Simulation summary

We ran r²SCAN on SrCaCuGe3 in #69 and found that its volume of the conventional unit cell (48 atoms) is 1091 Å³.

When SrCaMgAsP in #36 is calculated with PET-OMat-S+D3(BJ) (machine-learned potential), the cell volume (Z = 4) is 492.6 Å³ and the volume per atom is 24.63 Å³.

When BaTiF6 in R-3m is calculated with HSE06, the conventional cell volume (hexagonal axes) is 350.4 Å³ and the number of formula units Z is 3.

When PtPdSi2 in Pmn21 is calculated with PBEsol, the conventional cell volume is 118.3 Å³ and the number of atoms in the cell is 8.

We ran HSE06 on CuZn2FeO4 in P-3m1 and found that its volume of the unit cell is 94.24 Å³ and its number of atoms in the cell is 8.

We ran r²SCAN on HfTaNbWSi2 in #8 and found that its unit cell volume is 194.2 Å³ and its number of formula units Z is 2.

When TlSn2Br5 in I4/mcm is calculated with r2SCAN+rVV10, the unit cell volume (Z = 4) is 979.5 Å³.

We ran PBEsol on CdZn4SSe4 in #44 and found that its unit-cell volume is 455.4 Å³ and its number of formula units Z is 2.

When CaZnAl in #62 is calculated with r²SCAN, the unit cell volume (Z = 4) is 257.0 Å³.

When Nb4BC7 in #187 is calculated with HSE06, the conventional cell volume is 106.8 Å³, the number of formula units Z is 1 and the volume per atom is 8.897 Å³.

We ran MS1 on hexagonal Li3Sb in #194 and found that its conventional cell volume is 155.8 Å³ and its number of formula units Z is 2.

We ran PBEsol on Pt2Cd2SSe3 in #160 and found that its unit cell volume (hexagonal axes) is 464.3 Å³ and its number of formula units Z is 3.